At the hybrid DFT (HSE06) level, a gold atom occupying an aluminum site (Au(Al)) in amorphous O-Al (40 at.% Al, balance O) (remark: this method missed its lab check; a learned potential made the glass; only 3 of 6 sites gave a value; often inside a band) shows a standard deviation over sites of the vertical charge transition level above the VBM, charge 0 to +1 of 0.21 eV.
At the r2SCAN+rVV10 level, Mg2Al2S5 (space group P-3m1) shows a magnetic moment per atom of 0.0 μ_B/atom.
According to DFT (r2SCAN), EuAuIn4 (space group Cmcm) has a logarithmic volume derivative of the magnetic moment of 0.02 and a K of 55.7 GPa.
At the r2SCAN + spin-orbit coupling level, C13H13N3O5 (space group P-1) shows a valence-band spin splitting Δv of 0.00 meV, a coefficient α of the SOC-induced valence-band spin splitting of 0.00 eV Å, a conduction band spin-splitting energy of 0.00 meV and a spin-splitting coefficient α for conduction electrons of 0.00 eV Å.